First-principles data

SrMo3(BO3)4 in P1 was studied in HSE06 hybrid DFT, where its theoretical band gap equals 1.1 eV.